r²SCAN predicts that RuS2 (ruthenium disulfide) in P4_2/mnm has a unit cell volume (6 atoms) of 104.0 Å³.
optB88-vdW predicts that PbHgTe2 in R-3m has a unit cell volume (hexagonal axes) of 397.1 Å³, a number of formula units Z of 3 and a volume per atom of 33.09 Å³.
vdW-DF-C09 predicts that MnI3 (manganese triiodide) in P6_3/mcm has a unit cell volume of 255.8 Å³ and a number of atoms in the cell of 8.
r²SCAN predicts that Ca2AlNbO6 in R-3 has a unit cell volume (hexagonal axes) of 333.3 Å³ and a number of atoms in the cell of 30.
r²SCAN gives LaCoH6 in R-3m a unit cell volume (hexagonal axes, 24 atoms) of 202.3 Å³.
PET-MAD-S 1.6 (machine-learned potential) gives Ba2MgBr6 in P-3m1 a unit cell volume of 307.5 Å³ and a number of atoms in the cell of 9.
PET-MAD-S 1.6 (machine-learned potential) predicts that rock-salt AlAs in Fm-3m has a unit cell volume (Z = 4) of 146.6 Å³.
r²SCAN gives LaRh2Ge2 in I4/mmm a unit cell volume of 186.8 Å³ and a number of atoms in the cell of 10.
r2SCAN+rVV10 predicts that B2 cobalt aluminide in Pm-3m has a unit cell volume of 22.33 Å³, a number of atoms in the cell of 2 and a volume per atom of 11.17 Å³.
GGA-PBEsol gives MgBeZn2Te4 in Pm a unit cell volume of 221.2 Å³, a number of formula units Z of 1 and a volume per atom of 27.65 Å³.
MACE-MPA-0 (machine-learned potential) predicts that Ti3Fe3AsP2 in P-62m has a unit cell volume of 113.6 Å³ and a number of formula units Z of 1.
EAM (force field) predicts that Pt5Au3 in R-3m has a unit cell volume (hexagonal axes, Z = 3) of 377.4 Å³ and a volume per atom of 15.72 Å³.
r²SCAN gives Ag2Mo3O9 in P-3m1 a unit cell volume of 171.8 Å³ and a number of atoms in the cell of 14.
r2SCAN+U predicts that brannerite-type zinc metavanadate has a unit cell volume (Z = 2) of 199.8 Å³.
GGA-PBEsol gives TiVP in Pmmn a unit cell volume of 79.45 Å³, a number of formula units Z of 2 and a volume per atom of 13.24 Å³.
r2SCAN0 predicts that hcp Ho in P63/mmc has a unit cell volume of 64.84 Å³, a number of atoms in the cell of 2 and a volume per atom of 32.42 Å³.
rev-vdW-DF2 gives In2PBr in P-6m2 a unit cell volume (8 atoms) of 287.3 Å³.
N12 predicts that AlGa3N4 in Amm2 has a unit cell volume (16 atoms) of 182.5 Å³.
r²SCAN gives Ta5As4 in I4/m a unit cell volume (Z = 2) of 333.4 Å³.
GGA-PBEsol gives Ta3C2Si in P6_3/mmc a unit cell volume of 151.5 Å³ and a number of formula units Z of 2.
r²SCAN predicts that Sr4IrZn3 in Pmm2 has a unit cell volume of 236.2 Å³, a number of atoms in the cell of 8 and a volume per atom of 29.53 Å³.
PET-OMAD-S (machine-learned potential) gives SiC (silicon carbide) in Pmma (remark: doubtful: it relaxed to a cell whose proportions differ from the given one's by over 8%) a unit cell volume of 42.23 Å³ and a number of formula units Z of 2.
LDA gives Ti in Fm-3m a unit cell volume (4 atoms) of 64.52 Å³ and a volume per atom of 16.13 Å³.
r2SCAN+rVV10 predicts that RbHg2Se2I in Cmcm has a unit cell volume of 898.8 Å³ and a number of atoms in the cell of 24.